## Na4NiF6 (space group R-3c)
r2SCAN+U results
saturation magnetisation μ_0M_s: 0.18 T

## GaAl4P5 (space group I-4m2), on the lattice of GaAl4As5
r2SCAN results
static ε_r: 10.8

## Cs₂Rh₂NpS₆ (space group C2/m)
r2SCAN+rVV10 results
formation energy per atom: -1.22 eV per atom

## W₂Ir₃B₅ (space group Imm2)
r2SCAN results
interband ε_2 at 3 eV: 21
interband ε_2 at 5 eV: 12

## MgSnO₃ (space group R32)
G0W0+BSE results
refractive index at 589 nm including excitonic effects: 1.948

## Pd₄PtAg₃ (space group C2/m)
r2SCAN results
electronic DOS at the Fermi energy: 1.01 per eV per atom

## ScTiPd3Au4 (space group Cm)
r2SCAN results
near-Fermi-level density of states (DOS, window half-width ≈ 0.4 eV): 0.479 states/eV per atom
enthalpy of mixing ΔH_mix from the C2/m end members Sc₂Pd₃Au₄ and Ti₂Pd₃Au₄: 2.793 meV atom⁻¹

## fergusonite YNbO₄, hole-type charge carriers
HSE06+SOC results
largest ratio of power factor to scattering time at 300 K: 9.5 ×10¹⁰ W/(m K² s)
largest ratio of power factor to scattering time at 600 K: 24 ×10¹⁰ W/(m K² s)
largest ratio of power factor to scattering time at 900 K: 32 ×10¹⁰ W/(m K² s)